Simulation summary

With PET-OMat-S (machine-learned potential), we obtain for VSiC2 (No. 115) a volume of the conventional unit cell of 44.65 Å³ and a number of atoms in the cell of 4.
With r2SCAN+D3(BJ), we obtain for MgZnTe2 (P3m1) a conventional cell volume of 122.3 Å³ and a number of formula units Z of 1.
With r2SCAN+U, we obtain for MnBaF5 (No. 19) a conventional cell volume of 398.2 Å³ and a number of formula units Z of 4.
With DFT (PBEsol), we obtain for cubic perovskite lead metastannate a volume of the unit cell of 67.58 Å³ and a number of formula units Z of 1.
With PET-OMat-S+D3(BJ) (machine-learned potential), we obtain for ordered Ga1.5Al0.5S3 (No. 146) a conventional cell volume (hexagonal axes) of 534.9 Å³ and a number of atoms in the cell of 30.
Calculations on NiZnMg2O4 (No. 65) with hybrid DFT (HSE06) (remark: not the ground state) yield a unit cell volume (Z = 2) of 149.6 Å³.
With r2SCAN+rVV10, we obtain for BeSe (beryllium selenide) (No. 164) a volume of the conventional unit cell (Z = 2) of 74.02 Å³.
Calculations on AuNiSe2 (No. 166) with DFT (r2SCAN) yield a volume of the conventional unit cell (hexagonal axes, 12 atoms) of 245.6 Å³ and a volume per atom of 20.47 Å³.
With DFT (r2SCAN), we obtain for IrLu7Gd8O24 (No. 2) a cell volume V (Z = 1) of 539.2 Å³ and a volume per atom of 13.48 Å³.
Calculations on chalcopyrite silver aluminum sulfide with DFT (PBEsol) yield a conventional cell volume (16 atoms) of 330.8 Å³.
With DFT (r2SCAN), we obtain for Nb2AlC MAX phase (P63/mmc) a volume of the conventional unit cell of 116.4 Å³ and a number of atoms in the cell of 8.
Calculations on PdFe3Mn (No. 107) with DFT (r2SCAN) yield a cell volume V of 130.4 Å³, a number of formula units Z of 2 and a volume per atom of 13.04 Å³.
With rev-vdW-DF2, we obtain for W3NbS7Se (No. 156) a cell volume (12 atoms) of 222.9 Å³ and a volume per atom of 18.58 Å³.
Calculations on Pt2PdCl6 (No. 12) with r2SCAN+rVV10 yield a conventional cell volume (18 atoms) of 406.8 Å³.
Calculations on SnW3S7Se (No. 156) with DFT (LDA) yield a conventional cell volume of 220.7 Å³, a number of formula units Z of 1 and a volume per atom of 18.39 Å³.
With DFT (r2SCAN), we obtain for V4NbPa3ThSi3O28 (No. 1) a volume of the conventional unit cell of 763.2 Å³ and a number of atoms in the cell of 40.
With AM05, we obtain for AlRu3Ta4 (No. 123) a cell volume V (Z = 1) of 126.2 Å³.
Calculations on U4N4ICl3 (No. 107) with SevenNet-l3i5 (machine-learned potential) yield a cell volume V of 531.3 Å³ and a number of formula units Z of 2.
Calculations on Zn2Rh3Mo (No. 123) with DFT (PBEsol) yield a cell volume (Z = 1) of 81.22 Å³.
Calculations on La4As3 (No. 220) with r2SCAN+rVV10 yield a unit cell volume of 773.6 Å³, a number of formula units Z of 4 and a volume per atom of 27.63 Å³.
With DFT (r2SCAN), we obtain for GaIn7Se8 (No. 160) a unit cell volume (hexagonal axes) of 1446 Å³ and a number of formula units Z of 3.
With r2SCAN+SOC, we obtain for W3Al2V (No. 123) a volume of the conventional unit cell (Z = 1) of 89.48 Å³ and a volume per atom of 14.91 Å³.
With PET-MAD-S 1.6 (machine-learned potential), we obtain for PoSe3 (Im-3m) a unit cell volume (Z = 2) of 208.0 Å³ and a volume per atom of 25.99 Å³.
With hybrid DFT (HSE06), we obtain for Be7Cd8SnSi16As32 (I-4) a volume of the unit cell (Z = 2) of 2801 Å³.
With r2SCAN0, we obtain for fluorapatite (calcium fluoride phosphate) a cell volume (Z = 2) of 515.8 Å³.
Calculations on CuCo7Ta3Mo (No. 156) with PET-OMat-S (machine-learned potential) yield a cell volume of 151.4 Å³, a number of atoms in the cell of 12 and a volume per atom of 12.62 Å³.
With DFT (r2SCAN), we obtain for Li2WO4·H2O (No. 4) a unit cell volume of 245.2 Å³, a number of atoms in the cell of 20 and a volume per atom of 12.26 Å³.
With DFT (r2SCAN), we obtain for GdNaCl4 (No. 2) a unit cell volume of 308.6 Å³ and a number of atoms in the cell of 12.
With DFT (PBEsol), we obtain for ordered CdIn1.5Ga0.5S4 (No. 5) a volume of the conventional unit cell of 681.3 Å³ and a number of atoms in the cell of 28.
With DFT (r2SCAN), we obtain for CdCs2GeTe4 (No. 121) a unit cell volume (Z = 2) of 632.8 Å³ and a volume per atom of 39.55 Å³.
With DFT (PBE), we obtain for Zn3S2Se (No. 156) a volume of the unit cell (Z = 1) of 127.8 Å³.
With vdW-DF3-opt2, we obtain for CdCu2GeSe3Te (No. 8) a unit cell volume of 393.3 Å³ and a number of atoms in the cell of 16.